Computed values

Calculations on Cr<sub>3</sub>CsSe<sub>3</sub> (#176) with r2SCAN yield an effective mass of conduction electrons within the a–b plane of 6.4 m0 and an electron effective mass along c of 0.42 m0.

With r2SCAN, we obtain for Ti<sub>5</sub>Ge (#65) (fixed Ti<sub>5</sub>Sn cell) an avg. NN distance r<sub>NN</sub> of 2.848 Å and an average distance from the Ge site to its 12 nearest neighbors of 2.939 Å.

With r2SCAN, we obtain for hexagonal Mn<sub>3</sub>Ge (#194) a L* of 76, a CIELAB a* (+ red, − green) of 1, a CIELAB yellow-blue coordinate b* of 2 and a C* of 2.

With r2SCAN+rVV10, we obtain for Ba<sub>4</sub>SiAs<sub>4</sub> (#218) a compression modulus of 42 GPa.

With MN15-L, we obtain for CrBa<sub>2</sub>O<sub>4</sub> (#139) (fixed Ba<sub>2</sub>MoO<sub>4</sub> cell) a net magnetic moment μ of 0.29 Bohr magnetons per atom.

With PBEsol, we obtain for the (010) surface of K2SrCd2O4 (C2/m) (5.6 Å film) a surface energy per unit area of 0.63 J m-2.

Calculations on Zn<sub>2</sub>HgS<sub>3</sub> (#43) with r2SCAN (remark: signs depend on the cell's orientation) yield a piezoelectric constant d15 of -7.7 pC/N, a piezoelectric constant d24 of 8.4 pC/N, a piezoelectric constant d31 of -4.3 pC/N, a piezoelectric constant d32 of 3.9 pC/N and a piezoelectric constant d33 of 0.2 pC/N.

With r2SCAN, we obtain for Sn<sub>2</sub>PdRh<sub>3</sub> (#65) a real part of the dielectric function at 633 nm of -2.6 and an ε″(633 nm) of 23.

Experimentally, the (10-10) surface of ZnO (P63mc) has a surface electron affinity of 4.6 eV (single crystal, (10-10) face, sputtered and annealed, extrapolated to time zero after annealing, ARUPS). Calculations on the (10-10) surface of wurtzite ZnO (P63mc) (ending in ZnO over ZnO, from the bulk band edges) with HSE06 yield a CBM depth below vacuum of 4.48 eV.

Calculations on NpMgO<sub>4</sub> (#65) with r2SCAN+U yield an electron occupation of the 6d subshell per neptunium atom of 1.6, a VBM-referenced center of mass of the occupied Np 6d partial DOS of -3.61 eV, an electron occupation of the 5f subshell per neptunium atom of 3.5, a VBM-referenced center of mass of the occupied Np 5f partial DOS of -1.65 eV, an electron occupation of the 2p subshell per oxygen atom of 4.7 and a VBM-referenced center of mass of the occupied O 2p partial DOS of -2.50 eV.

With r2SCAN, we obtain for AlPd<sub>6</sub>Ba<sub>2</sub>B (#166) an EFG tensor eigenvalue V<sub>zz</sub> for B of -0.01 ×10²¹ V/m².

Calculations on ordered BaZr<sub>0.5</sub>Ti<sub>0.5</sub>O<sub>3</sub> (#225) (-1.5% [111] uniaxial strain) with MACE-MPA-0 (machine-learned potential) yield a volume per atom of 14.1 Å³ per atom.

Calculations on AlW<sub>2</sub>C (#194) with HSE06 yield a frequency of the lowest Γ-point optical mode (negative values denote imaginary frequencies) of 56.63 cm-1.

With r2SCAN, we obtain for Mo<sub>4</sub>EuK<sub>5</sub>O<sub>16</sub> (#10) an E<sub>hull</sub> of 0.0 meV per atom, an energy of cohesion of 5.24 eV atom⁻¹ and a mass density of 3.78 g/cm3.

Calculations on SrCaZnSb2 (Cmc21) with r2SCAN+rVV10 yield an EFG tensor eigenvalue V<sub>zz</sub> for Sr of 3.20 ×10²¹ V/m², a Sr quadrupolar asymmetry parameter η<sub>Q</sub> of 0.26, a modulus of the strontium nuclear quadrupole coupling e²Qq/h of 23.6 MHz, a highest zero-field quadrupole resonance frequency of the Sr nuclei of 3.91 MHz, an EFG tensor eigenvalue V<sub>zz</sub> for Ca of 1.22 ×10²¹ V/m² and a Ca quadrupolar asymmetry parameter η<sub>Q</sub> of 0.09.

With r2SCAN, we obtain for Sn<sub>5</sub>Ga<sub>2</sub>Au<sub>4</sub> (#12) a C44 of 18.5 GPa, a C55 of 20.8 GPa, a C66 of 23.6 GPa, a C15 of 2.7 GPa, a C25 of -3.9 GPa and a C35 of 2.6 GPa.